Simulation summary

## K2SeBr6 in P4/mnc, interstitial H
r²SCAN+rVV10 with HSE06 band edges results
ZPL position for hole capture by a center of charge 0: 1.35 eV
Franck-Condon shift d_FC for capture of a hole by a center of charge 0: 0.86 eV
average phonon energy for hole capture in charge state 0: 19 meV
lower bound on the Huang–Rhys factor S for hole capture in charge state 0: 45.3
classical barrier for nonradiative hole capture in charge state 0: 0.07 eV

## SrGaAlS4 in P4/nbm, No. 125, N_S
r²SCAN with HSE06 band edges results
remark: further charges may be stable
no-phonon line energy for electron trapping by the defect in charge state 0: 2.32 eV
Franck–Condon shift for electron capture at charge 0: 1.04 eV
mean phonon energy ħω for electron capture at q = 0: 33 meV
S (Huang–Rhys, lower bound) for e⁻ capture at q = 0: 31.7
classical ΔE_b for nonradiative electron capture at charge 0: 0.40 eV
luminescence band maximum for radiative capture of an electron by the defect with charge 0: 1.28 eV

## Zn2Si2SbAs3 in C2, Si on Zn's site
r²SCAN with HSE06 band edges results
remark: further charges may be stable
ZPL position for hole capture by a center of charge +1: 0.76 eV
Franck-Condon shift d_FC for capture of a hole by a center of charge +1: 0.28 eV
average phonon energy for hole capture in charge state +1: 25 meV
lower bound on the Huang–Rhys factor S for hole capture in charge state +1: 11.1
classical barrier for nonradiative hole capture in charge state +1: 0.21 eV
PL peak position for radiative hole capture by the +1 charge state: 0.48 eV

## CuAu-I InAlAs2, Fe_In
r²SCAN+rVV10 with HSE06 band edges results
ZPL position for hole capture by a center of charge -1: 0.85 eV
Franck-Condon shift d_FC for capture of a hole by a center of charge -1: 0.08 eV
PL peak position for radiative hole capture by the -1 charge state: 0.78 eV
photoluminescence linewidth at room temperature for recombination of a valence-band hole with the defect in charge state -1: 0.15 eV

## BaMgTe2 in Pnma, No. 62, Te_i
r²SCAN+rVV10 with HSE06 band edges results
remark: further charges may be stable
ZPL position for hole capture by a center of charge -1: 1.63 eV
Franck-Condon shift d_FC for capture of a hole by a center of charge -1: 0.68 eV
average phonon energy for hole capture in charge state -1: 17 meV
lower bound on the Huang–Rhys factor S for hole capture in charge state -1: 40.7
classical barrier for nonradiative hole capture in charge state -1: 0.33 eV
PL peak position for radiative hole capture by the -1 charge state: 0.95 eV

## MgCdSe2 in P3m1, Cd on Se's site, site 1a at 0 0 0.63
r²SCAN+rVV10 with HSE06 band edges results
ZPL position for hole capture by a center of charge +1: 1.56 eV
Franck-Condon shift d_FC for capture of a hole by a center of charge +1: 0.53 eV
average phonon energy for hole capture in charge state +1: 14 meV
lower bound on the Huang–Rhys factor S for hole capture in charge state +1: 38.2
classical barrier for nonradiative hole capture in charge state +1: 0.50 eV
PL peak position for radiative hole capture by the +1 charge state: 1.03 eV

## cuspidine-type Pr4Ga2O9, Ga_Pr, site 4e at 0.17 0.62 0.57
r²SCAN with HSE06 band edges results
no-phonon line energy for electron trapping by the defect in charge state +2: 3.86 eV
classical ΔE_b for nonradiative electron capture at charge +2: 0.01 eV

## Sc2GeTe4 in C2/m, No. 12, Sc_i
r²SCAN+rVV10 with HSE06 band edges results
remark: further charges may be stable
ZPL position for hole capture by a center of charge +2: 0.51 eV
Franck-Condon shift d_FC for capture of a hole by a center of charge +2: 0.14 eV
average phonon energy for hole capture in charge state +2: 22 meV
lower bound on the Huang–Rhys factor S for hole capture in charge state +2: 6.2
classical barrier for nonradiative hole capture in charge state +2: 0.25 eV
PL peak position for radiative hole capture by the +2 charge state: 0.37 eV

## BaZrN2 in P4/nmm, No. 129, Al_Zr
r²SCAN with HSE06 band edges results
no-phonon line energy for electron trapping by the defect in charge state 0: 1.36 eV
Franck–Condon shift for electron capture at charge 0: 0.49 eV
mean phonon energy ħω for electron capture at q = 0: 43 meV
S (Huang–Rhys, lower bound) for e⁻ capture at q = 0: 11.4
classical ΔE_b for nonradiative electron capture at charge 0: 0.39 eV
luminescence band maximum for radiative capture of an electron by the defect with charge 0: 0.87 eV

## strontium zinc oxide (SrZnO2) in Pnma, No. 62, N_O, site 4c at 0.26 0.25 0.46
DFT-HSE06 results
ZPL position for hole capture by a center of charge -1: 2.09 eV
Franck-Condon shift d_FC for capture of a hole by a center of charge -1: 0.89 eV
average phonon energy for hole capture in charge state -1: 49 meV
lower bound on the Huang–Rhys factor S for hole capture in charge state -1: 18.3
classical barrier for nonradiative hole capture in charge state -1: 0.41 eV
PL peak position for radiative hole capture by the -1 charge state: 1.20 eV

## scheelite-type CaZnF4, Al_Zn
r²SCAN with HSE06 band edges results
ZPL position for hole capture by a center of charge 0: 6.59 eV
Franck-Condon shift d_FC for capture of a hole by a center of charge 0: 2.33 eV
average phonon energy for hole capture in charge state 0: 42 meV
lower bound on the Huang–Rhys factor S for hole capture in charge state 0: 55.3
classical barrier for nonradiative hole capture in charge state 0: 1.95 eV
PL peak position for radiative hole capture by the 0 charge state: 4.26 eV

## La2Ti2SiO9 in C2/m, Al on Si's site
r²SCAN with HSE06 band edges results
no-phonon line energy for electron trapping by the defect in charge state 0: 3.31 eV
Franck–Condon shift for electron capture at charge 0: 1.40 eV
mean phonon energy ħω for electron capture at q = 0: 60 meV
S (Huang–Rhys, lower bound) for e⁻ capture at q = 0: 23.5
classical ΔE_b for nonradiative electron capture at charge 0: 0.65 eV
luminescence band maximum for radiative capture of an electron by the defect with charge 0: 1.91 eV